| Formula | Space group | Functional | Remark | Result |
|---|---|---|---|---|
| Sc₃Sn | P6₃/mmc | r2SCAN | - | cell volume V (Z = 2) 182.3 Å³ |
| SiGe | Imm2 | PBEsol | - | cell volume V 425.1 Å³; number of formula units Z 10 |
| Zn3SSe2 | I-4m2 | PBEsol | - | cell volume V 255.7 Å³; number of atoms in the cell 12 |
| Co2HfSi | P63/mmc | r2SCAN | - | cell volume V (Z = 2) 107.4 Å³ |
| Cs₃VO(CO₃)(O₂)₂ | Cm | r2SCAN | - | cell volume V 493.7 Å³; number of atoms in the cell 26; volume per atom 18.99 Å³ |
| Si₅CGe₄ | R3m | r2SCAN | - | cell volume V (hexagonal axes, 30 atoms) 572.2 Å³; volume per atom 19.07 Å³ |
| MoFe3 | Cmcm | PET-OMat-S (machine-learned potential) | - | cell volume V 198.4 Å³; number of formula units Z 4 |
| Hf₆Zr₂N | Fm-3m | r2SCAN | - | cell volume V 731.5 Å³; number of formula units Z 4 |
| C9H4Cl3IO | P-1 | rVV10 | - | cell volume V 530.7 Å³; number of atoms in the cell 36; volume per atom 14.74 Å³ |
| C₆H₁₀ | P-1 | r2SCAN+rVV10 | - | cell volume V (Z = 2) 239.7 Å³ |
| KSePS | Cc | PBEsol | - | cell volume V (16 atoms) 450.0 Å³; volume per atom 28.12 Å³ |
| MnFe | P-3m1 | PBEsol | - | cell volume V (4 atoms) 40.21 Å³ |
| Hf3TiNi6 | Amm2 | r2SCAN | - | cell volume V 282.5 Å³; number of atoms in the cell 20 |
| Nb2NiSi2 | Immm | SevenNet-0 (machine-learned potential) | - | cell volume V (10 atoms) 144.7 Å³ |
| IrRu₇ | Fm-3m | optB88-vdW | - | cell volume V 444.7 Å³; number of formula units Z 4 |
| Ti₉Ta₃Pd₂Au₁₄C₈ | P-3m1 | r2SCAN | - | cell volume V (36 atoms) 521.3 Å³ |
| WMo₂N | C2/m | r2SCAN | - | cell volume V (Z = 20) 1034 Å³ |
| Ti₂Ga | P6₃/mmc | PBEsol | - | cell volume V (Z = 2) 93.62 Å³ |
| Cu₆Pb | R-3m | MACE-MPA-0 (machine-learned potential) | - | cell volume V (hexagonal axes, 21 atoms) 308.3 Å³ |
| Ti₂PSn | P6₃/mmc | PBEsol | - | cell volume V 140.1 Å³; number of atoms in the cell 8 |
| Cd₄ZnTe₅ | P1 | PET-OMAD-S (machine-learned potential) | - | cell volume V 329.0 Å³; number of formula units Z 1 |
| ordered Ge₀.₅Si₀.₅O₂ | P2 | PBEsol | - | cell volume V 238.0 Å³; number of atoms in the cell 18 |
| Nb₂InC (niobium indium carbide) | R-3m | r2SCAN | - | cell volume V (hexagonal axes, Z = 6) 391.4 Å³ |
| Hf(SeO₃)₂ (hafnium selenite) | Pnnm | r2SCAN | - | cell volume V 315.0 Å³; number of formula units Z 2 |
| GaInAl₂N₄ | P4/mmm | PET-MAD-S 1.6 (machine-learned potential) | - | cell volume V 78.26 Å³; number of formula units Z 1 |
| Mn₂FeGe | F-43m | HSE03 | doubtful | cell volume V (Z = 4) 241.2 Å³ |
| Ba2BiSnO6 | Fm-3m | r2SCAN | - | cell volume V 617.2 Å³; number of atoms in the cell 40 |
| ordered Sn₀.₅Ge₀.₅Se | P2₁/c | r2SCAN+rVV10 | - | cell volume V 408.2 Å³; number of atoms in the cell 16; volume per atom 25.51 Å³ |
| ordered Sc₂Si₀.₅Ge₀.₅O₅ | I-4m2 | PBEsol | - | cell volume V 407.0 Å³; number of atoms in the cell 32 |
| KBa₈Cu₈P₈ | R3m | r2SCAN+rVV10 | - | cell volume V (hexagonal axes) 1845 Å³; number of formula units Z 3; volume per atom 24.60 Å³ |
| In₂IBr | Amm2 | HSEsol | - | cell volume V 267.9 Å³; number of formula units Z 2 |
| Co₅Ir | Pmmn | r2SCAN | - | cell volume V (Z = 2) 139.6 Å³ |